tetragonal intermetallic Cr$_{3}$FeIr$_{12}$ (space group P4/mmm, tetragonal)
functional: r2SCAN
μ_Fe: -3.21 μB